Simulation summary

## LiIO2F2 [Cmcm]
r²SCAN shifted to the HSE06 gap results
refractive index at 589 nm for light polarized along a: 1.79
nb(589 nm): 1.68
n (E ∥ c, λ = 589 nm): 1.95

## WCrBiO6 [P42nm]
r²SCAN+U shifted to the HSE06 gap results
refractive index perpendicular to the c axis at 589 nm: 2.66
n (E ∥ c, λ = 589 nm): 2.77

## C9H17NO3 [P-1]
r²SCAN+rVV10 shifted to the HSE06 gap results
index of refraction at 589 nm along a principal axis tilted 37° from b: 1.57
refractive index (589 nm, 52° from c): 1.61
RI at 589 nm (vibration direction 46° from a): 1.67

## Sr4SbAsO [I4mm]
r²SCAN+rVV10 shifted to the HSE06 gap results
refractive index perpendicular to the c axis at 589 nm: 3.11
n (E ∥ c, λ = 589 nm): 2.96

## PdAgLa2O6 [P-1]
r²SCAN shifted to the HSE06 gap results
RI at 589 nm (vibration direction 41° from a): 2.73
refractive index (589 nm, 39° from c): 3.49
refractive index (589 nm, 51° from c): 3.75

## YInTe3 [Ama2]
r²SCAN+rVV10 shifted to the HSE06 gap results
refractive index at 589 nm for light polarized along a: 3.34
nb(589 nm): 3.08
n (E ∥ c, λ = 589 nm): 3.82

## V2NaRb3O7 [C2/m]
r²SCAN shifted to the HSE06 gap results
refractive index (589 nm, 34° from c): 1.74
nb(589 nm): 1.84
RI at 589 nm (vibration direction 24° from a): 1.85

## Tm11Cs3Te18 [C2/m]
r²SCAN+rVV10 shifted to the HSE06 gap results
refractive index (589 nm, 40° from c): 2.99
RI at 589 nm (vibration direction 30° from a): 3.12
nb(589 nm): 3.21

## BiNaSeS [R3m]
r²SCAN+rVV10 shifted to the HSE06 gap results
refractive index perpendicular to the c axis at 589 nm: 3.63
n (E ∥ c, λ = 589 nm): 3.26

## K2Cd3O4 [C2/c]
r²SCAN shifted to the HSE06 gap results
refractive index (589 nm, 4° from c): 2.15
refractive index at 589 nm nearly normal to the bc plane: 2.21
nb(589 nm): 2.31

## FrAuS [Cmcm]
r²SCAN+rVV10 shifted to the HSE06 gap results
refractive index at 589 nm for light polarized along a: 2.03
nb(589 nm): 2.29
n (E ∥ c, λ = 589 nm): 2.44

## LiAcNH [P4/nmm]
r²SCAN shifted to the HSE06 gap results
refractive index perpendicular to the c axis at 589 nm: 2.67
n (E ∥ c, λ = 589 nm): 2.76

## TaRb2FrTe4 [I-42m]
r²SCAN+rVV10 shifted to the HSE06 gap results
refractive index perpendicular to the c axis at 589 nm: 2.71
n (E ∥ c, λ = 589 nm): 2.81

## Ra2AmF8 [C2/m]
r²SCAN shifted to the HSE06 gap results
nb(589 nm): 1.61
refractive index (589 nm, 3° from c): 1.64
refractive index at 589 nm nearly normal to the bc plane: 1.65

## RuY2O6 [P21/c]
r²SCAN shifted to the HSE06 gap results
RI at 589 nm (vibration direction 20° from a): 2.74
nb(589 nm): 3.07
refractive index (589 nm, 52° from c): 3.08

## VMnP2O7 [C2]
r²SCAN+U shifted to the HSE06 gap results
refractive index (589 nm, 22° from c): 1.72
RI at 589 nm (vibration direction 34° from a): 1.74
nb(589 nm): 1.76